Calculated properties

Compound & Symmetry & Case & observed & Functional & Result \\
\hline
Cs$_2$SeCl$_6$ & Fm$\bar{3}$m & - & - & r²SCAN & calculated E$_g$^dir 2.999 eV \\
Al$_3$W$_2$V & P4/mmm & in the Ta$_3$W$_2$V lattice & - & GGA-PBEsol & average DOS within approximately ±0.2 eV of the Fermi level 1.340 states/eV per atom; spin polarisation in the vicinity of the Fermi level 10.85 %; maximum site-projected spin moment 1.462 μ_B \\
zinc blende CoO & - & - & CoO (Fm-3m): refractive index = 2.3 (at 589 nm) & PBEsol+DMFT at 600 K with no U on the anions, paramagnetic, at long wavelengths & long-wavelength refractive index from DMFT 1.996 \\
Cr$_3$Pt$_5$ & Cmmm & - & - & r²SCAN & d ln M/d ln V 0.82; bulk modulus under hydrostatic loading 213 GPa \\